Task: estimate the r2SCAN result for Hf2MnRu [P4/mmm].
Answer: Mn quadrupolar coupling constant C_Q (absolute value) 1.59 MHz, max. NQR freq. (Mn) 0.476 MHz, EFG V_zz (Ru) 1.14 ×10²¹ V/m², EFG asymmetry (Ru) 0.00, Ru quadrupolar coupling constant C_Q (absolute value) 12.6 MHz and max. NQR freq. (Ru) 3.79 MHz